r2SCAN run on Bi2Ge3S6 (C2/m) finished: energy above the convex hull = 99 meV/atom, cohesive energy = 3.34 eV/atom, density = 5.16 g/cm3, formation energy per atom including spin-orbit coupling = -0.202 eV/atom
r2SCAN+rVV10 run on melt-quenched amorphous Bi₀.₅₆Ta₀.₄₄O₁.₉₄ (remark: a learned potential made the glass) finished: κ_min (Cahill-Pohl, 300 K) = 0.59 W m-1 K-1, κ_min (Cahill-Pohl, high-T limit) = 0.62 W m-1 K-1, longitudinal sound velocity = 3.32 km/s, transverse sound speed cT = 1.80 km/s
r2SCAN run on Ga in contact with InAs(110) finished: interfacial energy per unit area (γ_int) = 0.53 J/m^2
r2SCAN shifted to the HSE06 gap + SOC run on Li₂TeI₆ (R3̄, No. 148) finished: long-wavelength refractive index = 2.72, ε∞ = 7.42, index of refraction at 589 nm = 3.69, Δn (long-wavelength limit) = 0.060, birefringence at 589 nm = 0.190, E_onset (direct absorption, α = 1/μm) = 2.15 eV
r2SCAN run on Co₅Fe (P4/mmm, No. 123) finished: E_form = -0.03 eV/atom
HSE06 run on Sn₂CaO₃ (Pnma, No. 62), inner-shell 3d5/2 electrons of Sn atoms finished: binding energy with respect to the top of the valence band = 482.36 eV
r2SCAN+rVV10 run on Sr₃Te₂S (P3̄m1, No. 164), (101̄1) facet, terminated by a half-occupied layer of S, with Sr beneath, from the bulk band edges finished: E_vac − E_VBM = 4.81 eV
r2SCAN run on Ga₃AgLa (I4mm, No. 107) finished: absorption cross section per particle volume (C_abs/V) for a small sphere immersed in water, 400 to 700 nm = 13 μm²/μm³, absorption cross section per particle volume (C_abs/V) for a small sphere immersed in water, 700 to 1350 nm = 4.5 μm²/μm³
r2SCAN run on Sn₃In₃Mg (R3̄, No. 148) finished: principal EFG component Vzz at the Mg site = 0.03 ×10²¹ V/m², principal EFG component Vzz at the In site = -2.29 ×10²¹ V/m², η of the EFG at In = 0.92, unsigned quadrupole coupling constant (QCC) of In = 42.8 MHz, highest zero-field quadrupole resonance frequency of the In nuclei = 6.61 MHz, principal EFG component Vzz at the Sn site = -3.87 ×10²¹ V/m²
HSE06 run on AlB₂N₂P (I4̄m2, No. 119), (100) facet, 5.9 Å slab (remark: doubtful: the cells may differ in a second way, such as a distortion that only some of them made, so their differences needn't come from the stated change) finished: calculated energy gap = 1.68 eV
r2SCAN+rVV10 shifted to the HSE06 gap run on C3H9AlCl3P (P21/m) finished: refractive index at 589 nm at 11° to the c axis = 1.66, real part of the refractive index at 589 nm with the electric field 12° off the a axis = 1.67, index of refraction along b at a wavelength of 589 nm = 1.67
r2SCAN + SOC run on Ta2RhIrGe2 (Pm) finished: spin splitting ΔEVB = 0.00 meV, coefficient α of the SOC-induced valence-band spin splitting = 0.07 eV Å, spin-splitting energy ΔE (CB) = 0.00 meV, linear spin-splitting coefficient of the conduction band = 0.07 eV Å